{"formula": "BaMgF4", "sg": "Cmcm", "xc": "r²SCAN", "Mg quadrupolar coupling constant C_Q (absolute value) [MHz]": 8.16, "highest Mg NQR frequency [MHz]": 2.41}